Calculated properties

We ran r²SCAN+U on FeVO₅As (C2/c, #15) and found that its volume of the unit cell is 382.7 Å³ and its number of atoms in the cell is 32.
When LiSnSb (P3m1) is calculated with vdW-DF-C09 (remark: doubtful: it relaxed to a cell whose proportions differ from the given one's by over 8%), the volume of the unit cell is 79.44 Å³ and the number of formula units Z is 1.
When Al₃B₃N₄P₂ (Amm2, #38) is calculated with PBE+D3(BJ), the volume of the unit cell (24 atoms) is 324.4 Å³.
When BePO₃F (P1, #1) is calculated with DFT-r2SCAN, the volume of the unit cell is 301.5 Å³ and the number of formula units Z is 3.